In2Te3O9 (Pnma, no. 62) was studied in r2SCAN, where its unit cell volume (56 atoms) equals 819.3 Å³.

Within PBEsol, La2Cl3Br3 (Pm) is found to have a unit cell volume of 223.0 Å³ and a number of formula units Z of 1.